Simulation summary

r²SCAN gives orthorhombic Li6ZnO4 (space group Cmcm) a theoretical minimum vertical gap between the valence and conduction bands of 3.88 eV.